CuNiV₄O₁₂ (C2, no. 5)
functional: r2SCAN+U
calculated energy band gap: 1.1 eV

Ba₂AuZn₂ (C2/m, no. 12)
functional: r²SCAN
400–700 nm absorption cross section per volume of a sphere in water in the small-particle limit: 38 μm²/μm³
700–1350 nm absorption cross section per volume of a sphere in water in the small-particle limit: 5.6 μm²/μm³

(101̄1)-oriented Cd₅TeSe₄ surface (P3m1, no. 156)
functional: r2SCAN+rVV10
remark: perhaps lowered by a distortion
surface energy: 0.5 J m-2

α-BiBr, temperature: 300 K
functional: r2SCAN+rVV10
median phonon mean free path for heat conduction: 7.4 nm
median group velocity of heat-carrying phonons: 1.1 km/s
median lifetime of heat-carrying phonons: 8.3 ps

CaPb₅Te₆ (C2/m, no. 12)
functional: r2SCAN+rVV10
E_f: -0.7 eV per atom

HfIr₄Sn₆ (I4̄2m, no. 121), 193Ir Mössbauer resonance
functional: r²SCAN
iridium isomer shift referenced to metallic iridium: -0.64 mm/s

Sr₃Ge₂Sb₄ (P2₁/c, no. 14)
functional: r2SCAN+rVV10
remark: without LO-TO splitting
highest Γ-point phonon frequency: 251 cm-1

LiInMo₃O₈ (P3m1, no. 156), missing In atom (V_{In}), under the most favorable growth conditions for the defect
functional: r2SCAN with HSE06 band edges
defect formation energy at the valence band maximum (q = -3): 7.79 eV

VNi (P4/nmm, no. 129)
functional: r²SCAN
electronic DOS in a window of about ±0.2 eV centered on the Fermi energy: 0.775 states/eV per atom
average electron speed at the Fermi level: 2.908 10⁵ m/s

In₂Ga₃P₂As₃ (Imm2, no. 44), +2% equibiaxial strain in (001), other strain components zero
functional: PBEsol
remark: without LO-TO splitting
highest Γ-point phonon frequency: 324 cm-1

Ba₂ZnAs₂ (Cmc2₁, no. 36), temperature: 600 K
functional: r2SCAN+rVV10
median speed of heat-carrying phonons along the highest-κ direction: 1.3 km/s
median lifetime of heat-carrying phonons along the direction of highest thermal conductivity: 3.9 ps

MnFe₂Sn₃ (Cmmm, no. 65)
functional: r²SCAN
shear modulus μ: 53 GPa
E: 126 GPa